## Cr2MoO9 (Cmmm, No. 65)
SevenNet-l3i5 (machine-learned potential) results
conventional cell volume: 339.4 Å³
number of atoms in the cell: 24

## NaBaP (P-62m, No. 189)
r²SCAN+D3(BJ)-ATM results
conventional cell volume (Z = 3): 251.8 Å³